Computed values

* BCo2Mn2 (Ibam, no. 72): DFT-r2SCAN volume of the conventional unit cell (Z = 4) 213.4 Å³
* As3GaSb4Se4Te8 (Pm, no. 6): vdW-DF2 volume of the conventional unit cell 664.3 Å³, number of formula units Z 1, volume per atom 33.21 Å³